First-principles data

With r2SCAN+rVV10, we obtain for K2ZnGeS4 (space group I-4) a Bader partial charge averaged over K sites of 0.83 e, a Bader partial charge averaged over Zn sites of 0.95 e, a Bader partial charge averaged over Ge sites of 1.42 e and a Bader partial charge averaged over S sites of -1.00 e.

Calculations on Hf₂ON₂ (space group #5) with r2SCAN yield a NN Hf–N separation of 2.02 angstrom and a NN Hf–O separation of 2.06 angstrom.